Simulation summary

formula & symmetry & functional & result \\
\hline
Ni₉Al₃C & P4/mmm & r²SCAN & imaginary part of the dielectric constant due to interband transitions at 3 eV 8.6; imaginary part of the dielectric constant due to interband transitions at 5 eV 8.1 \\
MgNiIrAl & F4̄3m & r²SCAN & imaginary part of the dielectric constant due to interband transitions at 0.5 eV 105; imaginary part of the dielectric constant due to interband transitions at 0.75 eV 41; imaginary part of the dielectric constant due to interband transitions at 1 eV 35; imaginary part of the dielectric constant due to interband transitions at 1.25 eV 24; imaginary part of the dielectric constant due to interband transitions at 1.5 eV 20; imaginary part of the dielectric constant due to interband transitions at 2 eV 14 \\
TcOs & P6̄m2 & r²SCAN & imaginary part of the dielectric constant due to interband transitions at 3 eV 39; imaginary part of the dielectric constant due to interband transitions at 5 eV 15 \\
PdSbAs & P213 & r²SCAN & imaginary part of the dielectric constant due to interband transitions at 3 eV 25; imaginary part of the dielectric constant due to interband transitions at 5 eV 6.6 \\
AuNb2Te4 & P3m1 & r²SCAN+rVV10 & imaginary part of the dielectric constant due to interband transitions at 3 eV 12; imaginary part of the dielectric constant due to interband transitions at 5 eV 9.7 \\
quaternary Heusler TiFeCoSn & - & r²SCAN & imaginary part of the dielectric constant due to interband transitions at 0.5 eV 26; imaginary part of the dielectric constant due to interband transitions at 0.75 eV 29; imaginary part of the dielectric constant due to interband transitions at 1 eV 20; imaginary part of the dielectric constant due to interband transitions at 1.25 eV 19; imaginary part of the dielectric constant due to interband transitions at 1.5 eV 18; imaginary part of the dielectric constant due to interband transitions at 2 eV 18 \\
Ca6AgGa2 & P42/mnm & r²SCAN & imaginary part of the dielectric constant due to interband transitions at 0.5 eV 60; imaginary part of the dielectric constant due to interband transitions at 0.75 eV 58; imaginary part of the dielectric constant due to interband transitions at 1 eV 56; imaginary part of the dielectric constant due to interband transitions at 1.25 eV 36; imaginary part of the dielectric constant due to interband transitions at 1.5 eV 25; imaginary part of the dielectric constant due to interband transitions at 2 eV 12 \\
LaCoAl6 & P4/mmm & r²SCAN & imaginary part of the dielectric constant due to interband transitions at 0.5 eV 71; imaginary part of the dielectric constant due to interband transitions at 0.75 eV 40; imaginary part of the dielectric constant due to interband transitions at 1 eV 25; imaginary part of the dielectric constant due to interband transitions at 1.25 eV 21; imaginary part of the dielectric constant due to interband transitions at 1.5 eV 22; imaginary part of the dielectric constant due to interband transitions at 2 eV 24 \\
SrCaZnGe & F4̄3m & r²SCAN & imaginary part of the dielectric constant due to interband transitions at 3 eV 8.7; imaginary part of the dielectric constant due to interband transitions at 5 eV 4.0 \\
NiPdAuSn & F4̄3m & r²SCAN & imaginary part of the dielectric constant due to interband transitions at 3 eV 9.8; imaginary part of the dielectric constant due to interband transitions at 5 eV 6.9 \\
YCu₂GaGe & P4/nmm & r²SCAN & imaginary part of the dielectric constant due to interband transitions at 0.5 eV 58; imaginary part of the dielectric constant due to interband transitions at 0.75 eV 33; imaginary part of the dielectric constant due to interband transitions at 1 eV 25; imaginary part of the dielectric constant due to interband transitions at 1.25 eV 18; imaginary part of the dielectric constant due to interband transitions at 1.5 eV 12; imaginary part of the dielectric constant due to interband transitions at 2 eV 13 \\
Ti₆Sn₂C & P3̄m1 & r²SCAN & imaginary part of the dielectric constant due to interband transitions at 3 eV 13; imaginary part of the dielectric constant due to interband transitions at 5 eV 11 \\